{"formula": "TiNbBe3Al", "sg": "P6_3mc", "xc": "r2SCAN", "volume of the conventional unit cell (12 atoms) [Å³]": 148.9, "volume per atom [Å³]": 12.41}
{"formula": "PdIn", "sg": "Pm-3m", "xc": "r2SCAN+D3", "volume of the conventional unit cell (Z = 1) [Å³]": 34.26}